Simulation summary

crystal, space group, theory, result
BaErF5, C2/c, r²SCAN shifted to the HSE06 gap, static refractive index n(0) 1.54; ion-clamped dielectric constant 2.38; refractive index n (λ = 589 nm) 1.55; long-wavelength birefringence 0.016; optical birefringence at 589 nm 0.017; Abbe number (νd) 100
CsBCl4, P42/nmc, r²SCAN+rVV10 shifted to the HSE06 gap, static refractive index n(0) 1.62; ion-clamped dielectric constant 2.63; refractive index n (λ = 589 nm) 1.64; long-wavelength birefringence 0.001; optical birefringence at 589 nm 0.001; Abbe number (νd) 58
CdAlSbPo, R3m, r²SCAN+rVV10 shifted to the HSE06 gap, static refractive index n(0) 3.22; ion-clamped dielectric constant 10.4; refractive index n (λ = 589 nm) 3.86; long-wavelength birefringence 0.106; optical birefringence at 589 nm 0.197; photon energy hν at the 1 per micron onset of direct absorption 1.02 eV
K2NiCl3F, Immm, r²SCAN+U shifted to the HSE06 gap, static refractive index n(0) 1.66; ion-clamped dielectric constant 2.74; refractive index n (λ = 589 nm) 1.68; long-wavelength birefringence 0.085; optical birefringence at 589 nm 0.097; Abbe number (νd) 39
NaCeIn2Cl6, C2/m, r²SCAN+U shifted to the HSE06 gap, static refractive index n(0) 1.78; ion-clamped dielectric constant 3.17; refractive index n (λ = 589 nm) 1.81; long-wavelength birefringence 0.018; optical birefringence at 589 nm 0.020; Abbe number (νd) 32
Ge3As2P, C2/m, r²SCAN+rVV10 shifted to the HSE06 gap, static refractive index n(0) 3.53; ion-clamped dielectric constant 12.5; refractive index n (λ = 589 nm) 4.25; long-wavelength birefringence 0.053; optical birefringence at 589 nm 0.421; photon energy hν at the 1 per micron onset of direct absorption 1.47 eV
NaScB2O5, P21/c, r²SCAN shifted to the HSE06 gap, static refractive index n(0) 1.67; ion-clamped dielectric constant 2.78; refractive index n (λ = 589 nm) 1.68; long-wavelength birefringence 0.076; optical birefringence at 589 nm 0.079; Abbe number (νd) 57
CaBiGaO4, Cmcm, r²SCAN shifted to the HSE06 gap with spin–orbit coupling, static refractive index n(0) 2.15; ion-clamped dielectric constant 4.62; refractive index n (λ = 589 nm) 2.28; long-wavelength birefringence 0.163; optical birefringence at 589 nm 0.210; photon energy hν at the 1 per micron onset of direct absorption 2.88 eV
NaTlCd2O4, I4/mmm, r²SCAN shifted to the HSE06 gap, static refractive index n(0) 2.28; ion-clamped dielectric constant 5.22; refractive index n (λ = 589 nm) 2.58; long-wavelength birefringence 0.013; optical birefringence at 589 nm 0.107; photon energy hν at the 1 per micron onset of direct absorption 2.08 eV
AgCrTiS4, I212121, r²SCAN shifted to the HSE06 gap, static refractive index n(0) 3.50; ion-clamped dielectric constant 12.2; refractive index n (λ = 589 nm) 3.24; long-wavelength birefringence 0.146; optical birefringence at 589 nm 0.235; photon energy hν at the 1 per micron onset of direct absorption 0.82 eV
Ba3AsCl3, Pm-3m, r²SCAN+rVV10 shifted to the HSE06 gap, static refractive index n(0) 2.09; ion-clamped dielectric constant 4.37; refractive index n (λ = 589 nm) 2.35; photon energy hν at the 1 per micron onset of direct absorption 1.62 eV; calculated absorption edge offset above Eg 0.00 eV; photon energy hν at the 10 per micron onset of direct absorption 2.10 eV
Ag4HfSe4, I-42m, r²SCAN+rVV10 shifted to the HSE06 gap, static refractive index n(0) 2.57; ion-clamped dielectric constant 6.62; refractive index n (λ = 589 nm) 2.82; long-wavelength birefringence 0.033; optical birefringence at 589 nm 0.027; photon energy hν at the 1 per micron onset of direct absorption 2.34 eV